Calculated properties

With DFT (PBEsol), we obtain for MgZnSe2 (space group R3m) a directionally averaged long-wavelength refractive index of 2.452.
When ZnCO3 (R-3c) is measured, the refractive index is 1.7 and the size of the birefringence is 0.228 (smithsonite, at 589 nm). With DFT (PBEsol), we obtain for smithsonite (ZnCO₃) a directionally averaged long-wavelength refractive index of 1.867 and a birefringence n∥ − n⊥ relative to the optic axis of -0.255.
With DFT (PBEsol), we obtain for Al₄PAs₃ (space group I4̄2m, no. 121) a directionally averaged long-wavelength refractive index of 3.037.
With DFT (PBEsol), we obtain for BGaAl₂N₄ (space group I4̄, no. 82) a directionally averaged long-wavelength refractive index of 2.264 and a birefringence n∥ − n⊥ relative to the optic axis of 0.015.
Calculations on LuNbO4 (space group I41/amd) with DFT (PBEsol) yield a directionally averaged long-wavelength refractive index of 2.051 and a birefringence n∥ − n⊥ relative to the optic axis of 0.153.